Computed values

sinnerite (Cu$_{6}$As$_{4}$S$_{9}$), As interstitial, at the allowed chemical potentials that minimize its formation energy; r²SCAN with HSE06 band edges (remark: further charges may be stable); formation energy with Fermi level at valence band top (charge +3): 2.10 eV; formation energy with Fermi level at valence band top (charge +2): 2.30 eV; formation energy with Fermi level at valence band top (charge +1): 1.99 eV; formation energy with Fermi level at valence band top (charge -1): 2.15 eV
TiIn$_{2}$O$_{5}$ (space group Pnma, orthorhombic), In-on-Ti antisite defect, at the allowed chemical potentials that minimize its formation energy; r²SCAN with HSE06 band edges; formation energy with Fermi level at valence band top (charge +2): 1.36 eV; formation energy with Fermi level at valence band top (charge 0): 2.84 eV; formation energy with Fermi level at valence band top (charge -1): 3.90 eV
half-Heusler CoTiSb (space group F-43m, cubic), Te atom occupying a Sb lattice site, at the allowed chemical potentials that minimize its formation energy; r²SCAN with HSE06 band edges (remark: further charges may be stable); formation energy with Fermi level at valence band top (charge +1): -1.02 eV; formation energy with Fermi level at valence band top (charge 0): 0.36 eV
calcite-type ZnCO$_{3}$, Cu interstitial, at the allowed chemical potentials that minimize its formation energy; r²SCAN with HSE06 band edges; formation energy with Fermi level at valence band top (charge 0): 4.73 eV; formation energy with Fermi level at valence band top (charge -1): 9.44 eV
kyanite (Al$_{2}$SiO$_{5}$), P atom occupying a Si lattice site, 2i site at (0.21, 0.7, 0.07), under the growth conditions most favorable for the defect; r²SCAN with HSE06 band edges; formation energy with Fermi level at valence band top (charge +1): -3.37 eV; formation energy with Fermi level at valence band top (charge 0): 3.33 eV; formation energy with Fermi level at valence band top (charge -1): 9.05 eV; formation energy with Fermi level at valence band top (charge -2): 16.45 eV; formation energy with Fermi level at valence band top (charge -3): 23.51 eV
Hf$_{3}$Y$_{4}$O$_{12}$ (space group P-1, triclinic), Cl atom occupying an O lattice site, 2i site at (0.48, 0.12, 0.41), under the growth conditions most favorable for the defect; r²SCAN with HSE06 band edges; formation energy with Fermi level at valence band top (charge +1): -2.25 eV; formation energy with Fermi level at valence band top (charge -1): 7.58 eV
SrCaTeSe (space group R3m), Ca on Sr's site, in the growth that favours it most; r²SCAN+rVV10 with HSE06 band edges; formation energy with Fermi level at valence band top (charge 0): -0.02 eV
Ga$_{2}$MgSiN$_{4}$ (space group I-42m, tetragonal), Ga vacancy defect, at the allowed chemical potentials that minimize its formation energy; r²SCAN with HSE06 band edges; formation energy with Fermi level at valence band top (charge +3): 5.09 eV; formation energy with Fermi level at valence band top (charge -2): 11.13 eV; formation energy with Fermi level at valence band top (charge -3): 14.05 eV
In3GaO6 (space group R-3), In on Ga's site, site 3b at 0 0 0.5, in the growth that favours it most; r²SCAN with HSE06 band edges; formation energy with Fermi level at valence band top (charge 0): 0.25 eV
YP5O14 (space group C2/c), interstitial H, in the growth that favours it most; r²SCAN with HSE06 band edges; formation energy with Fermi level at valence band top (charge +1): -2.19 eV; formation energy with Fermi level at valence band top (charge -1): 5.59 eV
spinel In$_{5}$AgS$_{8}$, S interstitial, at the allowed chemical potentials that minimize its formation energy; r²SCAN with HSE06 band edges; formation energy with Fermi level at valence band top (charge +4): 0.65 eV; formation energy with Fermi level at valence band top (charge +3): 0.35 eV; formation energy with Fermi level at valence band top (charge +1): 0.79 eV; formation energy with Fermi level at valence band top (charge 0): 1.36 eV; formation energy with Fermi level at valence band top (charge -1): 3.23 eV
orthorhombic Ru$_{2}$Si$_{3}$, Ge atom occupying a Si lattice site, Wyckoff 8d, x = 0.13, y = 0.4, z = 0.4, optimal growth conditions for forming this defect; r²SCAN with HSE06 band edges; formation energy with Fermi level at valence band top (charge 0): -0.01 eV
ScBa$_{2}$O$_{3}$F (space group I4mm, tetragonal), F vacancy defect, at the allowed chemical potentials that minimize its formation energy; r²SCAN with HSE06 band edges; formation energy with Fermi level at valence band top (charge +1): -3.08 eV; formation energy with Fermi level at valence band top (charge 0): 0.06 eV; formation energy with Fermi level at valence band top (charge -1): 4.52 eV
ordered Sn$_{0.5}$Ge$_{0.5}$Te (space group R3m, rhombohedral), H interstitial, at the allowed chemical potentials that minimize its formation energy; r²SCAN+rVV10 with HSE06 band edges; formation energy with Fermi level at valence band top (charge +1): 1.42 eV; formation energy with Fermi level at valence band top (charge 0): 0.91 eV; formation energy with Fermi level at valence band top (charge -1): 0.91 eV
Bi$_{2}$Ca$_{2}$Se$_{5}$ (space group P-3m1, trigonal), Se-on-Bi antisite defect, at the allowed chemical potentials that minimize its formation energy; r²SCAN+rVV10 with HSE06 band edges (remark: further charges may be stable); formation energy with Fermi level at valence band top (charge +1): 0.59 eV; formation energy with Fermi level at valence band top (charge 0): 1.19 eV; formation energy with Fermi level at valence band top (charge -1): 1.74 eV
Bi3B5O12 (space group Pnma), N on O's site, site 4c at 0.28 0.25 0.55, in the growth that favours it most; r²SCAN+rVV10 with HSE06 band edges; formation energy with Fermi level at valence band top (charge +3): 0.64 eV; formation energy with Fermi level at valence band top (charge +2): 0.81 eV; formation energy with Fermi level at valence band top (charge +1): 2.07 eV; formation energy with Fermi level at valence band top (charge 0): 3.47 eV; formation energy with Fermi level at valence band top (charge -1): 4.79 eV